First-principles data

compound, symmetry, functional, result
Tl2VBr2Cl4, Immm, HSE06 hybrid DFT, maximum magnitude of the atomic-sphere moment μ(V) 0.96 μB
ZrAgAl, Cmcm, r2SCAN meta-GGA, plasma frequency 2.75 eV; Fermi-surface rms average of vF 3.46 ×10⁵ m/s; λ × ρ0 24.3 ×10⁻¹⁶ Ω m²; smallest principal plasma frequency 1.92 eV; maximum plasma energy ħω_p 3.15 eV; resistivity scaling figure of merit ρλ for the best axis 17.9 ×10⁻¹⁶ Ω m²
Zr6RuIn2, P-62m, r2SCAN meta-GGA, "C33 157.8 GPa; C44 51.11 GPa; ν_VRH 0.315; speed of sound (longitudinal, polycrystalline) 4.730 km s⁻¹; aggregate shear-wave velocity VS 2.458 km s⁻¹; elastic Debye temperature θD 292.5 K"
Ti-terminated Ti2AlC(0001) with a Hf(0001) overlayer, -, r²SCAN+rVV10, work of separation (WoS) 4.28 J/m^2; interfacial work of adhesion (bounded above by 2γ of the metal) 4.28 J/m^2; contact angle θ 12 deg; interlayer distance at the interface 2.65 Å